Computed values

Q: What does DFT-r2SCAN give for Pt5In (P-62m, no. 189) (+1.6% biaxial strain in the (0001) plane, other dimensions held)?
A: The computed energy gap is 0.00 eV.

Task: estimate the DFT-r2SCAN result for TlCuMnS3 (P21/m, no. 11).
Answer: μ_Cu -0.05 μB and μ_Mn 3.32 μB

Task: estimate the DFT (LDA) result for BaSrZrS4 (P21/m, no. 11).
Answer: computed energy gap 2.20 eV

Task: estimate the r2SCAN+D3(BJ) result for ZnAs2Te (R3m, no. 160) (+1% biaxial strain in the (0001) plane) (remark: doubtful).
Answer: electron band mass 0.23 m₀

Task: estimate the DFT-r2SCAN result for Na2CdZnF6 (Fm-3m) (remark: doubtful).
Answer: harmonic mean of the directional hole effective masses 1.067 m₀

Task: estimate the r2SCAN+rVV10 result for alpha-LiAlO2 (10-14).
Answer: surface energy σ 1.30 J/m²

Q: What does r2SCAN+rVV10 give for a W2C (010) (Pbcn)/MgB7 (011) (Imma) stack?
A: The shortest nearest-neighbour distance across the interface is 1.59 Å and the dipole-induced potential shift at the interface is -0.346 eV.

Task: estimate the DFT-r2SCAN result for AgPtF4 (I4/mcm, no. 140).
Answer: hole effective mass in the ab plane 3.1 m₀ and hole effective mass along the c axis 2.5 m₀